Calculated properties

| Compound | Space group | Functional | Remark | Result |
|---|---|---|---|---|
| Ca2SnS4 | Cmcm | r2SCAN+rVV10 | - | unit cell volume 754.6 Å³; number of formula units Z 4; volume per atom 26.95 Å³ |
| CdZnS2 | P-4m2 | PBEsol | - | unit cell volume 87.48 Å³; number of formula units Z 1; volume per atom 21.87 Å³ |
| RuIrAgTi | P3m1 | PET-MAD-S 1.6 (machine-learned potential) | - | unit cell volume (4 atoms) 60.60 Å³ |
| AlB2As3 | Cm | PBEsol | doubtful: it relaxed to a cell whose proportions differ from the given one's by over 8% | unit cell volume 197.2 Å³; number of formula units Z 2; volume per atom 16.43 Å³ |
| cadmium arsenide (Cd3As2) | I4_1/acd | vdW-DF2 | - | unit cell volume 4840 Å³; number of atoms in the cell 160 |
| dibarium trisilicate (Ba2Si3O8) | P2_1 | r2SCAN | - | unit cell volume (Z = 4) 817.4 Å³ |
| YRhBi2 | P4/nmm | PET-MAD-S 1.6 (machine-learned potential) | - | unit cell volume (Z = 2) 196.8 Å³; volume per atom 24.60 Å³ |
| RuPt2CuAl2 | P-4m2 | PBEsol | - | unit cell volume 98.67 Å³; number of atoms in the cell 6; volume per atom 16.44 Å³ |
| CoTe2O5 | Pnma | r2SCAN+U | - | unit cell volume 943.4 Å³; number of atoms in the cell 64; volume per atom 14.74 Å³ |
| titanium orthosilicate (TiSiO4) | Pmmm | PBEsol | - | unit cell volume 110.1 Å³; number of atoms in the cell 12 |
| Zr3IrPt2Zn3 | P-62m | r2SCAN | - | unit cell volume (9 atoms) 154.5 Å³ |
| RhSnS | P2_1/c | PBEsol | - | unit cell volume (Z = 4) 219.7 Å³ |
| LiNbRhTl | F-43m | r2SCAN | - | unit cell volume (Z = 4) 257.9 Å³ |
| bismuth monotelluride (BiTe) | Fm-3m | PET-MAD-S 1.6 (machine-learned potential) | - | unit cell volume 269.3 Å³; number of atoms in the cell 8 |
| RbFe2F5 | Imma | PBE+U | - | unit cell volume (32 atoms) 534.7 Å³ |
| Cr3Si-type Nb3Sb | - | HSE06 | - | unit cell volume (8 atoms) 145.1 Å³ |
| Na2SO3 | P-3 | SCAN | - | unit cell volume (Z = 2) 152.5 Å³; volume per atom 12.71 Å³ |
| LiBeSnF5 | C2/m | r2SCAN+rVV10 | - | unit cell volume 378.6 Å³; number of atoms in the cell 32 |
| InGa3Sb4 | Pmn2_1 | r2SCAN+rVV10 | - | unit cell volume 477.8 Å³; number of formula units Z 2 |
| Pb5S2SeTe2 | C2/m | r2SCAN | - | unit cell volume (20 atoms) 606.2 Å³; volume per atom 30.31 Å³ |
| YGa3N4 | Pc | PBE | - | unit cell volume (Z = 2) 210.6 Å³ |
| Al2PSb | R3m | PBEsol | - | unit cell volume (hexagonal axes, 12 atoms) 295.5 Å³ |
| monoclinic double perovskite strontium yttrium niobate | - | r2SCAN | - | unit cell volume 282.0 Å³; number of formula units Z 2 |
| Ag2Sb2MnSe6 | C2/m | PBEsol | - | unit cell volume 500.3 Å³; number of atoms in the cell 22 |